Calculated properties

| crystal | symmetry | system | functional | remark | result |
|---|---|---|---|---|---|
| Sc3SnO | P4/mbm, no. 127 | - | r2SCAN | without LO-TO splitting | top zone-centre optical mode 406 cm-1 |
| Y6Ge2AsTe3 | C2/m, no. 12 | - | r2SCAN+rVV10 | - | unscreened free-electron (Drude) plasma energy 3.05 eV; unscreened plasma energy (minimum over polarisation directions) 2.76 eV; lowest plasmon energy ħω_pl 0.81 eV; threshold photon energy ħω_ib for interband absorption 0.85 eV; transparency bandwidth above the plasmon resonance 0.03 eV; absorptance averaged over the solar spectrum in the opaque limit 63 % |
| Y3NiPt2Sn3 | P-62m, no. 189 | - | r2SCAN | - | Y 4d contribution to N(E_F) in states per eV per Y atom 0.32; Ni 3d contribution to N(E_F) in states per eV per Ni atom 0.27; Pt 5d contribution to N(E_F) in states per eV per Pt atom 0.13; Sn 5s contribution to N(E_F) in states per eV per Sn atom 0.031; Sn 5p contribution to N(E_F) in states per eV per Sn atom 0.16 |
| TiVRu2 | P4/mmm | - | r2SCAN | - | reflectivity at 450 nm 64 %; reflectivity at 550 nm 61 %; reflectivity at 633 nm 59 %; reflectivity at 650 nm 59 % |
| Cu7Ag | Fm-3m, no. 225 | neutral Cu vacancy, 24d site (0, 0.25, 0.25), Cu-rich conditions | r2SCAN | - | formation energy without structural relaxation 1.03 eV; change in total magnetic moment 0.0 μB |
| LaYCu2Bi4 | P4mm, no. 99 | - | r2SCAN+rVV10 | - | EFG V_zz (Cu) 0.24 ×10²¹ V/m²; η_Q(Cu) 1; modulus of the copper nuclear quadrupole coupling e²Qq/h 1.29 MHz; max. NQR freq. (Cu) 0.747 MHz |
| Ti5Si3/In2AsP(001) | - | - | r2SCAN with HSE06 band edges | this method failed a lab check: a barrier's change between two contacts on one III–V crystal; this method failed a lab check: a barrier's change between two nitrides or other such compounds on Si or Ge | n-type barrier height 0.0596 eV; p-type barrier height 0.691 eV |
| LaAlSe2 | Cm, no. 8 | - | evGW0@r2SCAN | - | calculated band gap 1.24 eV |